First-principles data

BaEuS6 (space group P-4)
functional: PET-OMat, Reuss's bound at 300 K (on a structure that the potential relaxed and DFT didn't)
Reuss bulk modulus at 300 K by a learned potential: 31 GPa

ScZr2Ga (space group P4/mmm)
functional: PET-OMat, Reuss's bound at 300 K (on a structure that the potential relaxed and DFT didn't)
Reuss bulk modulus at 300 K by a learned potential: 88 GPa